DFT results

BaLaAlO4 in P212121 by DFT (r2SCAN) => crystal density 5.83 g/cc, energy relative to the most stable decomposition products -12 meV/atom, cohesive energy E_c 6.40 eV/atom
CoO in Fm3̄m, No. 225 by r2SCAN+U => computed bandgap energy 2.8 eV
Cl₂PtS₆ in P1̄, No. 2 by r2SCAN+rVV10 => DOS effective mass m_d* of the conduction band 3.7 m_0, effective density of states in the conduction band at 300 K 1.8e+20 cm^-3, energy distance from the lowest conduction band to the next 0.32 eV, hole effective mass 1.3 m_0, effective hole mass for density of states calculations 1.3 m_0, valence band effective density of states N_v at 300 K 3.9e+19 cm^-3
C₁₂H₃₂Cl₂CuN₄O₈ in P1̄, No. 2 by r2SCAN+rVV10 => ratio of bulk to shear moduli (K/G) 2.97, longitudinal elastic wave velocity (v_l) 3.38 km/s, transverse elastic wave velocity v_t 1.63 km/s, Debye-averaged speed of sound 1.83 km/s, Debye temperature θ_D 268 K, κ_ph,min 0.89 W m⁻¹ K⁻¹